Computed values

We ran HSE06 + spin-orbit coupling on the InGaAs (In content 12.5%)/AlP heterojunction, (110) orientation, at the in-plane lattice constant of GaAs<sub>0.3125</sub>P<sub>0.6875</sub> and found that its electron barrier from the first layer into the second is -0.305 eV, its hole barrier from the first layer into the second is 1.35 eV, its computed first layer's gap is 1.17 eV and its computed second layer's gap is 2.21 eV. We ran r2SCAN meta-GGA on the neutral La vacancy (site 2 of 2) in La<sub>6</sub>CO<sub>5</sub> [C2/m, No. 12] (36-atom cell) and found that its mean outward shift of the defect site's first shell of neighbours is 0.217 Å and its largest shift of a host atom is 0.284 Å. When CaZnTi2O6 [C2/c] is calculated with r2SCAN meta-GGA, the vibrational free energy (50 K) is 68 meV/atom, the vibrational free energy (100 K) is 67 meV/atom, the vibrational free energy (200 K) is 58 meV/atom, the vibrational free energy (298 K) is 41 meV/atom, the vibrational free energy (600 K) is -45 meV/atom and the vibrational free energy (1000 K) is -214 meV/atom. When the 119Sn nuclear gamma resonance (NGR) spectrum of SnHg<sub>2</sub>S [P2<sub>1</sub>/m, No. 11] is calculated with r2SCAN+rVV10, the isomer shift against CaSnO3 or SnO2 (Sn) is 3.36 mm/s, the quadrupole splitting (Sn) is 1.27 mm/s, the field gradient Vzz (Sn) is -15.3 ×10²¹ V/m² and the field gradient's asymmetry (Sn) is 0.01. We ran r2SCAN meta-GGA on Pu<sub>2</sub>RbF<sub>8</sub> [C2/m, No. 12] and found that its energy above hull is 0.0 meV/atom, its cohesive energy is 5.21 eV/atom, its density is 7.01 g/cm³ and its formation energy with spin-orbit coupling is -3.919 eV/atom. We ran r2SCAN+rVV10 on Al<sub>2</sub>CaSr<sub>2</sub>Sb<sub>4</sub> [C2/m, No. 12] and found that its reflectance (450 nm) is 42 %, its reflectance (550 nm) is 40 %, its reflectance (633 nm) is 39 % and its reflectance (650 nm) is 39 %. When the O 1s core level of InGaO3 [R-3] (reference: IrO2, in space group 136) is calculated with r2SCAN meta-GGA, the binding energy from the valence band top is 527.96 eV, the binding energy shift is -2.04 eV, the initial state part of the shift is -3.52 eV and the screening part of the shift is 1.48 eV. When BiNiO3 [R3] is calculated with r2SCAN+U (remark: without LO-TO splitting), the top optical phonon is 545 cm-1. When Fe replacing Al in NiAs-type aluminum arsenide [P6<sub>3</sub>/mmc, No. 194] (1 in 18) is calculated with r2SCAN meta-GGA, the lattice constant a is 3.759 Å, the lattice constant c is 5.880 Å, the mean distance from the doped site to its 6 nearest neighbours is 2.613 Å and the change in volume per atom is -0.460 %. We ran HSE06 hybrid DFT on a (100) film of MgNi2Si2 (about 11 Å thick (on the ordered crystal's own axes), with Cd for the outermost Mg) and found that its computed band gap is 0.00 eV. When double perovskite OsPr<sub>2</sub>LiO<sub>6</sub> is calculated with r2SCAN meta-GGA, the bulk modulus is 117 GPa. When GaNi<sub>4</sub>Zr<sub>2</sub>Sb [P-3m1, No. 164] is calculated with MACE-MPA-0 (machine-learned potential), the energy of formation is -0.59 eV/atom.